Task: estimate the DFT-LDA result for AlB2-type TaB2 (P6/mmm).
Answer: volume of the unit cell 26.46 Å³, number of atoms in the cell 3 and volume per atom 8.819 Å³

Task: estimate the DFT (PBEsol) result for PdSnIn₂ (Cmmm).
Answer: volume of the unit cell 190.2 Å³ and number of formula units Z 2

Q: What does DFT (r2SCAN) give for Mn₅Se₆ (R3̄m)?
A: The volume of the unit cell (hexagonal axes, Z = 3) is 677.5 Å³.

Task: estimate the DFT (r2SCAN) result for AcLuS₃ (Cmcm).
Answer: volume of the unit cell 496.0 Å³ and number of formula units Z 4

Task: estimate the DFT (PBE) result for wurtzite MgSe.
Answer: volume of the unit cell (Z = 2) 110.0 Å³

Task: estimate the SevenNet-0 (machine-learned potential) result for CuBiO₂ (Pma2).
Answer: volume of the unit cell 134.9 Å³ and number of atoms in the cell 8

Q: What does DFT (r2SCAN) give for Ba₂Ac₃As₂S₃ (I4/mmm)?
A: The volume of the unit cell is 644.0 Å³ and the number of formula units Z is 2.

Q: What does DFT (PBEsol) give for Pd₃TeO₆ (R3)?
A: The volume of the unit cell (hexagonal axes, 30 atoms) is 365.7 Å³.

Q: What does DFT (PBEsol) give for Sn₅Se₂Te₃ (Immm)?
A: The volume of the unit cell is 583.5 Å³, the number of formula units Z is 2 and the volume per atom is 29.17 Å³.

Task: estimate the r2SCAN+U result for V₃O₆(AsO₄) (P1̄).
Answer: volume of the unit cell 395.1 Å³, number of atoms in the cell 28 and volume per atom 14.11 Å³

Task: estimate the DFT (PBE) result for LiPC₂O₆ (R32).
Answer: volume of the unit cell (hexagonal axes) 307.7 Å³ and number of atoms in the cell 30

Q: What does PBE+D3(BJ) give for ScSbSTe₂ (R3m)?
A: The volume of the unit cell (hexagonal axes) is 397.3 Å³ and the number of atoms in the cell is 15.

Task: estimate the DFT (PBEsol) result for WTaCSi (R3m).
Answer: volume of the unit cell (hexagonal axes, Z = 3) 160.2 Å³

Task: estimate the PBE+D3(BJ) result for AuCuSn2 (P-31m).
Answer: volume of the unit cell (Z = 3) 253.3 Å³

Q: What does PET-OMat-S (machine-learned potential) give for Au₅BiS₄ (P1̄)?
A: The volume of the unit cell (Z = 1) is 247.2 Å³.

Q: What does DFT (r2SCAN) give for ordered Zn₀.₂₅Cd₀.₇₅Te (P4̄3m)?
A: The volume of the unit cell (8 atoms) is 266.0 Å³.